NiCo₃RuSi₁₀ [Cm]
functional: PBEsol
unit cell volume (30 atoms): 390.3 Å³
volume per atom: 13.01 Å³

BeZnTeSe [P1]
functional: LDA
unit cell volume (12 atoms): 257.3 Å³

Nb₂Cs₃AsSe₁₁ [Cc]
functional: r2SCANh
unit cell volume (Z = 4): 2239 Å³
volume per atom: 32.92 Å³

In₅AuY [P4/mmm]
functional: LDA
unit cell volume (Z = 1): 161.8 Å³

La₄O₄Se₃ [Amm2]
functional: r²SCAN
unit cell volume: 466.2 Å³
number of formula units Z: 2

AgCu₄Zr [F4̄3m]
functional: r²SCAN
unit cell volume (24 atoms): 333.6 Å³

TiCdCu₂S₂Se₂ [Fmm2]
functional: HSE06
unit cell volume: 703.0 Å³
number of atoms in the cell: 32

Dy2O3 [Ia-3]
functional: HSE06+D3
unit cell volume: 1161 Å³
number of formula units Z: 16
volume per atom: 14.51 Å³

Ni₄B [R3̄m]
functional: r²SCAN
unit cell volume (hexagonal axes, 30 atoms): 301.2 Å³

rubidium niobate (RbNbO₃) [P4mm]
functional: HSEsol
unit cell volume (Z = 1): 79.10 Å³

Cu₄CdSrO₆ [Pmm2]
functional: SevenNet-0 (machine-learned potential)
unit cell volume: 157.4 Å³
number of formula units Z: 1

AlRuBiLaO₆ [R3]
functional: TM
unit cell volume (hexagonal axes): 350.0 Å³
number of formula units Z: 3
volume per atom: 11.67 Å³

geikielite (magnesium titanate) [R3̄]
functional: AM05
unit cell volume (hexagonal axes, Z = 6): 310.4 Å³

K₂VO₈P₂ [P4bm]
functional: r2SCAN+U
unit cell volume: 371.5 Å³
number of atoms in the cell: 26

β1-trinickel silicide
functional: r2SCAN+D4
unit cell volume (Z = 1): 41.20 Å³

TiHfTe₄ [P2/m]
functional: r2SCAN+D3(BJ)
unit cell volume: 173.0 Å³
number of formula units Z: 1